| Compound | Functional | Remark | Hole barrier from the lower sheet into the upper [eV] |
|---|---|---|---|
| WSi2N4 on WTeSe | r2SCAN+rVV10 with HSE06 band edges | this method failed a lab check: barrier for holes | 0.312 |
| PtO2/PtSe2 bilayer | r2SCAN+rVV10 with HSE06 band edges | this method failed a lab check: barrier for holes | 2.13 |